Simulation summary

DFT (r2SCAN) predicts that orthorhombic Mg2PSb3 (space group Cmc21, No. 36) has a volume of the conventional unit cell of 748.9 Å³, a number of formula units Z of 4 and a volume per atom of 31.21 Å³.
DFT (r2SCAN) gives orthorhombic Sc3Fe (space group Cmcm, No. 63) a volume of the conventional unit cell of 332.8 Å³, a number of atoms in the cell of 16 and a volume per atom of 20.80 Å³.
PET-OMAD-S (machine-learned potential) predicts that tetragonal Cd5Se2Te3 (space group I-4m2, No. 119) has a volume of the conventional unit cell of 634.2 Å³ and a number of formula units Z of 2.
AM05 predicts that tetragonal CaCu2Si2 (space group I4/mmm, No. 139) has a volume of the conventional unit cell of 157.6 Å³ and a number of atoms in the cell of 10.
DFT (r2SCAN) predicts that tetragonal MgCdSi2Sb4 (space group I-4, No. 82) has a volume of the conventional unit cell (16 atoms) of 481.8 Å³.
HSEsol+SOC predicts that orthorhombic ZnP2 (space group Pna21, No. 33) has a volume of the conventional unit cell of 233.0 Å³, a number of formula units Z of 4 and a volume per atom of 19.42 Å³.
DFT (PBE) predicts that tetragonal BaCaHf2O6 (space group P4/mmm, No. 123) has a volume of the conventional unit cell of 143.1 Å³ and a number of formula units Z of 1.
r2SCAN+rVV10 gives 1T-PtS2 (space group P-3m1, No. 164) a volume of the conventional unit cell of 56.01 Å³ and a number of atoms in the cell of 3.